DFT results

Q: What does the Bethe-Salpeter equation (on r²SCAN's bands) give for Au3K2S2I in R-3m?
A: The BSE binding energy of the lowest singlet exciton is 0.196 eV, the first bright exciton energy above S_1 is 0.000 meV, the offset above S_1 of the lowest singlet exciton that is not optically dark is 0.000 meV, the total oscillator strength of the first bright excitonic transition is 1.23 per nm³ and the oscillator strength f of the lowest-energy bright exciton, maximized over light polarization is 1.9 per nm³.

Q: What does the Bethe-Salpeter equation (on r²SCAN's bands) give for NbNaS2 in P6_3/mmc?
A: The BSE binding energy of the lowest singlet exciton is 0.118 eV, the exciton singlet–triplet splitting is 29.6 meV, the oscillator strength f of the lowest-energy bright exciton, maximized over light polarization is 2.4 per nm³, the total oscillator strength of the first bright excitonic transition is 1.63 per nm³, the offset above S_1 of the lowest singlet exciton that is not optically dark is 2 meV and the first bright exciton energy above S_1 is 2 meV.